triclinic Tl2MnPuCl8 in P-1, No. 2 by r²SCAN+U → energy above the hull (EAH) 38 meV per atom, calculated density 4.37 g/cm3
LaCeAsO2 in I4mm by r2SCAN → m*_DOS (electrons) 22 m_0, conduction band effective density of states Nc at room temperature 2.6e+21 cm^-3, gap to the next-higher conduction band 0.02 eV, hole effective mass 0.77 m_0, m*_DOS,h 2.4 m_0, effective valence band density of states (300 K) 9.5e+19 cm^-3
tetragonal LaFeSn in P4/nmm, No. 129 by r²SCAN with spin–orbit coupling → orbital moment μL of Fe for spins parallel to the a axis 0.074 μ_B
tetragonal Y4Mg3Pd in P4/mmm, No. 123 by r2SCAN → Y 4d PDOS per atom integrated over occupied states 2.3, occupied Y 4d band centre relative to EF -1.31 eV, Pd 4d PDOS per atom integrated over occupied states 9.3, occupied Pd 4d band centre relative to EF -3.28 eV
trigonal ordered Hg0.5Cd0.5Te in P3m1, No. 156, Te antisite on the Hg site, at the defect's most favorable μ limit by r²SCAN+rVV10 with HSE06 band edges (remark: further charges may be stable) → charge-state +2 formation energy (EF at the VB maximum) 1.06 eV, charge-state +1 formation energy (EF at the VB maximum) 1.09 eV, charge-state 0 formation energy (EF at the VB maximum) 1.32 eV
C6H10N3O11P2Tb in C2/c by r²SCAN+rVV10 → electric field gradient (EFG) Vzz at phosphorus nuclei 4.00 ×10²¹ V/m², asymmetry parameter of the electric field gradient at P 0.25
MnVF6 in P-1 by r²SCAN with spin–orbit coupling → total spin magnetisation (μ₀M_spin) 0.66 T
trigonal Sc3Rh4Ga2 in P-3m1, No. 164 by r2SCAN → absorptive part of the interband relative permittivity at 0.5 eV 24, absorptive part of the interband relative permittivity at 0.75 eV 24, absorptive part of the interband relative permittivity at 1 eV 38, absorptive part of the interband relative permittivity at 1.25 eV 33, absorptive part of the interband relative permittivity at 1.5 eV 24, absorptive part of the interband relative permittivity at 2 eV 22
orthorhombic AgAlTeS in I212121, No. 24, S vacancy by the study of a defect in DD-RSH-CAM (with r²SCAN+rVV10's lattice and size correction) → donor level below the CBM (DD-RSH-CAM) 1.77 eV, DD-RSH-CAM acceptor transition level of the defect relative to the valence band maximum 1.99 eV, DD-RSH-CAM depth of the deepest anion vacancy defect level, measured from the nearer of the VBM and CBM 0.58 eV
cubic UOs3 in Pm-3m, No. 221 by r2SCAN → partial DOS of U 6d states at EF per eV and U atom 0.27, partial DOS of U 5f states at EF per eV and U atom 0.67, partial DOS of Os 5d states at EF per eV and Os atom 0.48
Zr2InN in P63/mmc by r2SCAN → dimensionless electron–phonon coupling (EPC) strength λ 0.42, percentage of the electron-phonon coupling constant λ from the three lowest branches 16 %, superconducting Tc 0.54 K, Tc^aniso 0.57 K, McMillan Tc 0.65 K, superconducting transition temperature from the Allen–Dynes formula 0.66 K
tetragonal Pd4Pt5Zn4 in I4/m, No. 87 by r2SCAN → calculated band gap with SOC 0.00 eV